BiZrY in I4/mmm, No. 139, compare: mixture by GGA-PBEsol → PBEsol equilibrium volume 25.54 Å^3/atom, PBEsol formation energy -0.654 eV atom⁻¹, PBEsol max. site moment 0.00 μB